Task: estimate the r2SCAN result for cubic NaHgF₃ (P2₁3, no. 198).
Answer: electron DOS effective mass 0.49 m_0, NC (300 K) 8.6e+18 cm⁻³, energy separation between the two lowest conduction bands 2.64 eV, hole mass 3.2 m_0, mdh* 16 m_0 and effective valence band density of states (300 K) 1.5e+21 cm⁻³

Task: estimate the r2SCAN result for tetragonal Li₂TlInS₄ (I4̄, no. 82).
Answer: electron DOS effective mass 0.36 m_0, NC (300 K) 5.3e+18 cm⁻³, energy separation between the two lowest conduction bands 1.85 eV, hole mass 1.1 m_0, mdh* 2.1 m_0 and effective valence band density of states (300 K) 7.9e+19 cm⁻³

Q: What does r2SCAN+rVV10 give for rhombohedral Sm₂SiAt₂ (R3̄m, no. 166)?
A: The electron DOS effective mass is 1.5 m_0, the NC (300 K) is 4.6e+19 cm⁻³, the energy separation between the two lowest conduction bands is 2.58 eV, the hole mass is 0.72 m_0, the mdh* is 1.4 m_0 and the effective valence band density of states (300 K) is 4.3e+19 cm⁻³.

Q: What does r2SCAN+U give for monoclinic MnAu₂F₈ (P2₁/c, no. 14)?
A: The electron DOS effective mass is 6.5 m_0, the NC (300 K) is 4.2e+20 cm⁻³, the energy distance to the next-lowest conduction band with the same spin orientation is 0.00 eV, the hole mass is 33 m_0, the mdh* is 14 m_0 and the effective valence band density of states (300 K) is 1.3e+21 cm⁻³.